crystal & symmetry & theory & result \\
\hline
Sr$_{5}$Ga$_{2}$Al$_{3}$Sn & P$\bar{6}$m2 & r²SCAN & Sr 4d partial density of states at the Fermi level per eV per Sr atom 0.31; Ga 4s partial density of states at the Fermi level per eV per Ga atom 0.028; Ga 4p partial density of states at the Fermi level per eV per Ga atom 0.46; Al 3p partial density of states at the Fermi level per eV per Al atom 0.28; Sn 5s partial density of states at the Fermi level per eV per Sn atom 0.008; Sn 5p partial density of states at the Fermi level per eV per Sn atom 0.38 \\
VGa2Al & I-4m2 & r²SCAN & V 3d partial density of states at the Fermi level per eV per V atom 0.55; Ga 4s partial density of states at the Fermi level per eV per Ga atom 0.00; Ga 4p partial density of states at the Fermi level per eV per Ga atom 0.018; Al 3p partial density of states at the Fermi level per eV per Al atom 0.016 \\
PdGaGe & F$\bar{4}$3m & r²SCAN & Pd 4d partial density of states at the Fermi level per eV per Pd atom 0.13; Ga 4s partial density of states at the Fermi level per eV per Ga atom 0.046; Ga 4p partial density of states at the Fermi level per eV per Ga atom 0.24; Ge 4s partial density of states at the Fermi level per eV per Ge atom 0.041; Ge 4p partial density of states at the Fermi level per eV per Ge atom 0.39 \\
Mn$_{5}$Rh$_{6}$Ga & Immm & r²SCAN & Mn 3d partial density of states at the Fermi level per eV per Mn atom 0.28; Rh 4d partial density of states at the Fermi level per eV per Rh atom 0.55; Ga 4s partial density of states at the Fermi level per eV per Ga atom 0.037; Ga 4p partial density of states at the Fermi level per eV per Ga atom 0.20 \\
PdGaSb & F-43m & r²SCAN & Pd 4d partial density of states at the Fermi level per eV per Pd atom 0.21; Ga 4s partial density of states at the Fermi level per eV per Ga atom 0.15; Ga 4p partial density of states at the Fermi level per eV per Ga atom 0.18; Sb 5s partial density of states at the Fermi level per eV per Sb atom 0.065; Sb 5p partial density of states at the Fermi level per eV per Sb atom 0.32 \\
Gd$_{2}$Pt & Pnma & r²SCAN & Gd 5d partial density of states at the Fermi level per eV per Gd atom 0.92; Gd 4f partial density of states at the Fermi level per eV per Gd atom 0.044; Pt 5d partial density of states at the Fermi level per eV per Pt atom 0.15 \\
Ti$_{2}$PdSn & P4/mmm & r²SCAN & Ti 3d partial density of states at the Fermi level per eV per Ti atom 0.75; Pd 4d partial density of states at the Fermi level per eV per Pd atom 0.23; Sn 5s partial density of states at the Fermi level per eV per Sn atom 0.006; Sn 5p partial density of states at the Fermi level per eV per Sn atom 0.21 \\
Sr$_{3}$ScZr$_{2}$As$_{6}$ & C2/m & r2SCAN+rVV10 & Sr 4d partial density of states at the Fermi level per eV per Sr atom 0.12; Sc 3d partial density of states at the Fermi level per eV per Sc atom 0.11; Zr 4d partial density of states at the Fermi level per eV per Zr atom 0.13; As 4s partial density of states at the Fermi level per eV per As atom 0.003; As 4p partial density of states at the Fermi level per eV per As atom 0.34 \\
FeRh$_{9}$Ir$_{2}$ & P4/mmm & r²SCAN & Fe 3d partial density of states at the Fermi level per eV per Fe atom 0.50; Rh 4d partial density of states at the Fermi level per eV per Rh atom 0.94; Ir 5d partial density of states at the Fermi level per eV per Ir atom 1.16 \\
NbMo$_{2}$ & I4/mmm & r²SCAN & Nb 4d partial density of states at the Fermi level per eV per Nb atom 0.38; Mo 4d partial density of states at the Fermi level per eV per Mo atom 0.35 \\
MgPd$_{6}$Sn & P4/mmm & r²SCAN & Pd 4d partial density of states at the Fermi level per eV per Pd atom 0.73; Sn 5s partial density of states at the Fermi level per eV per Sn atom 0.20; Sn 5p partial density of states at the Fermi level per eV per Sn atom 0.16 \\
Y$_{3}$GaO & Pm$\bar{3}$m & r²SCAN & Y 4d partial density of states at the Fermi level per eV per Y atom 0.81; Ga 4s partial density of states at the Fermi level per eV per Ga atom 0.005; Ga 4p partial density of states at the Fermi level per eV per Ga atom 0.049; O 2p partial density of states at the Fermi level per eV per O atom 0.061 \\
Ge2 Pr1 Ru2 & I4/mmm & r²SCAN & Pr 5d partial density of states at the Fermi level per eV per Pr atom 0.50; Ru 4d partial density of states at the Fermi level per eV per Ru atom 0.50; Ge 4s partial density of states at the Fermi level per eV per Ge atom 0.027; Ge 4p partial density of states at the Fermi level per eV per Ge atom 0.17 \\
Sn$_{6}$TeSe$_{5}$ & C2/m & r2SCAN+rVV10 & Sn 5s partial density of states at the Fermi level per eV per Sn atom 0.00; Sn 5p partial density of states at the Fermi level per eV per Sn atom 0.002; Te 5s partial density of states at the Fermi level per eV per Te atom 0.001; Te 5p partial density of states at the Fermi level per eV per Te atom 0.001; Se 4p partial density of states at the Fermi level per eV per Se atom 0.001 \\
ZrTeS & C2/m & r2SCAN+rVV10 & Zr 4d partial density of states at the Fermi level per eV per Zr atom 0.093; Te 5s partial density of states at the Fermi level per eV per Te atom 0.001; Te 5p partial density of states at the Fermi level per eV per Te atom 0.015; S 3p partial density of states at the Fermi level per eV per S atom 0.014 \\
U2Pt2In & P4/mbm & r²SCAN & U 6d partial density of states at the Fermi level per eV per U atom 0.59; U 5f partial density of states at the Fermi level per eV per U atom 1.44; Pt 5d partial density of states at the Fermi level per eV per Pt atom 0.16; In 5s partial density of states at the Fermi level per eV per In atom 0.021; In 5p partial density of states at the Fermi level per eV per In atom 0.37 \\